[r²SCAN+U] BaSrLaWO₆ (P1̄): mean Bader atomic volume of barium = 22.9 Å³, mean Bader atomic volume of strontium = 17.7 Å³, mean Bader atomic volume of lanthanum = 17.9 Å³, mean Bader atomic volume of tungsten = 9.7 Å³, mean Bader atomic volume of oxygen = 14.6 Å³
[r²SCAN] RhIrPt₆ (C2/m): mean Bader atomic volume of rhodium = 13.4 Å³, mean Bader atomic volume of iridium = 14.9 Å³, mean Bader atomic volume of platinum = 15.3 Å³